Sr2PbF6 (space group No. 71); r2SCAN shifted to the HSE06 gap + SOC; refractive index extrapolated to infinite wavelength 1.60; high-frequency dielectric constant ε∞ 2.56; refractive index at a wavelength of 589 nm 1.62; long-wavelength birefringence 0.001; optical birefringence at 589 nm 0.001; Abbe number 48
C5H10CuO6(10-1) surface (space group No. 4), terminated by H (out of H3O4), with H2O4 (out of H3O4) and H beneath; r2SCAN+rVV10; displacement of surface hydrogen atoms away from the middle of the slab -0.13 Å
BaPuCl4 (space group No. 15); hybrid DFT (HSE06); calculated smallest valence-to-conduction band separation at the same k-point 1.49 eV
Mg2Ge (111) [Fm-3m] on an AcCl3 (10-10) [P63/m] substrate; r2SCAN+rVV10 with HSE06 band edges; barrier height for holes going from Mg2Ge to AcCl3 4.95 eV; barrier height for electrons going from AcCl3 to Mg2Ge -0.90 eV
In2GaAlP3Sb (space group No. 8); PET-OMAD-S (machine-learned potential); minimum optical phonon frequency ω_min at the Γ point (imaginary modes negative) 51.06 1/cm
Hg3SSe2 (space group No. 119); PBEsol+D3(BJ); enthalpy of formation -0.19 eV atom⁻¹
AgCuBi (space group No. 139), uniaxial [100] strain of -1.2%; hybrid DFT (HSE06); D(E) averaged from about 0.2 eV below to about 0.2 eV above EF 0.348 states/eV per atom
osmium digermanide (space group No. 12); r2SCAN + SOC (remark: The undoped crystal's own electrons and holes change the coefficient by 10 μV/K or more up to 10²⁰ per cm³ at 300 K, up to 10²⁰ at 600 K and up to 10²¹ at 900 K, and the second set's often at heavier doping and lower temperature too. Those values hang on the overlap, and on giving electrons and holes the same relaxation time. HSE06 gives these bands a gap of 0.22 eV); S_undoped(300 K) with DOS scattering 33 μV K⁻¹; S_undoped(600 K) with DOS scattering 30 μV K⁻¹; S_undoped(900 K) with DOS scattering 42 μV K⁻¹